DFT results

compound	space group	functional	result
La2ScTi	Pmm2	LDA	unit cell volume (Z = 1) 100.1 Å³
Pb2Zn5S5Te2	R3m	PET-OMat-S (machine-learned potential)	cell volume V (hexagonal axes) 1125 Å³; number of atoms in the cell 42
PdAgB2F8	P-3m1	r²SCAN	cell volume V 169.8 Å³; number of atoms in the cell 12; volume per atom 14.15 Å³
MnFeCo6	Amm2	r²SCAN	volume of the unit cell (16 atoms) 181.8 Å³; volume per atom 11.36 Å³
Sr2Sb5As	Cm	SevenNet-l3i5 (machine-learned potential)	unit-cell volume 532.9 Å³; number of formula units Z 2
BaAu2S2	I4/mmm	PET-OMat-S (machine-learned potential)	unit-cell volume (10 atoms) 229.5 Å³
Li2Te2O5 (lithium ditellurite)	C2/c	r2SCAN+rVV10	volume of the conventional unit cell 936.0 Å³; number of formula units Z 8
ScB2C2	Pbam	r²SCAN	unit cell volume 184.6 Å³; number of atoms in the cell 20; volume per atom 9.230 Å³
wurtzite-stannite CZSiS	-	r²SCAN	unit cell volume (16 atoms) 286.6 Å³
NbCrN	P4/nmm	GGA-PBE	conventional cell volume (6 atoms) 67.28 Å³
HfNbSnC	P-3m1	r²SCAN	cell volume (Z = 2) 132.7 Å³
LaPdSiGe	Amm2	HSE	conventional cell volume 323.6 Å³; number of formula units Z 4
Bi2Se2S	R-3m	r2SCAN+D4	unit cell volume (hexagonal axes) 424.8 Å³; number of formula units Z 3
NaZn2AlSeS3	Cm	GGA-PBEsol	volume of the conventional unit cell (Z = 2) 345.8 Å³
Na3Ag3Bi2	R-3m	mBEEF	cell volume V (hexagonal axes, Z = 3) 628.5 Å³
HfTa2Ti3N6	P-6m2	PET-OMat-S (machine-learned potential)	unit cell volume 123.9 Å³; number of formula units Z 1